Calculated properties

1. Fr3AmF8 (I4/mmm): r2SCAN meta-GGA NV (300 K) 6e+20 cm⁻³, E(VB) − E(VB−1) in the spin channel of the valence-band maximum 0.49 eV, energy separation between the spin-up and spin-down valence-band maxima 0.72 eV
2. AgAuC4S4O12F12 (C2/c): r²SCAN+rVV10 NV (300 K) 5.4e+20 cm⁻³, energy separation between the two highest valence bands 0.00 eV
3. Li3AmBr6 (C2): r²SCAN+rVV10 NV (300 K) 1.1e+20 cm⁻³, E(VB) − E(VB−1) in the spin channel of the valence-band maximum 0.01 eV, energy separation between the spin-up and spin-down valence-band maxima 0.98 eV
4. PuBO3 (P21/m): r2SCAN meta-GGA NV (300 K) 1.9e+21 cm⁻³, E(VB) − E(VB−1) in the spin channel of the valence-band maximum 0.00 eV
5. CaTiF5 (C2/c): r²SCAN+U NV (300 K) 1.6e+21 cm⁻³, E(VB) − E(VB−1) in the spin channel of the valence-band maximum 0.00 eV
6. LaZr9O20 (P1): r2SCAN meta-GGA NV (300 K) 7.2e+20 cm⁻³, E(VB) − E(VB−1) in the spin channel of the valence-band maximum 0.09 eV, energy separation between the spin-up and spin-down valence-band maxima 0.02 eV
7. Tl3NpBr7 (Cm): r²SCAN+rVV10 NV (300 K) 1.2e+20 cm⁻³, E(VB) − E(VB−1) in the spin channel of the valence-band maximum 0.01 eV, energy separation between the spin-up and spin-down valence-band maxima 0.10 eV
8. CrIrSbO6 (P42nm): r²SCAN+U NV (300 K) 2.8e+20 cm⁻³, E(VB) − E(VB−1) in the spin channel of the valence-band maximum 0.00 eV, energy separation between the spin-up and spin-down valence-band maxima 0.30 eV